Calculations on WRu2 (C2/m) with r²SCAN yield a R(450 nm) of 63 %, a R(550 nm) of 67 %, a R(633 nm) of 65 % and a R(650 nm) of 65 %.

With r2SCAN+U, we obtain for Ce2O9Se3 (Pnma, no. 62) a net spin moment of 0.14 μB per atom.